Computed values

crystal, symmetry, functional, theoretical band gap [eV]
S₃Sc₈Se₄Si, "R3̄m, no. 166", HSE06, 0.00